First-principles data

With DFT-r2SCAN, we obtain for Co₂Sc in P6₃/mmc, no. 194 a density of 6.55 g/cm³.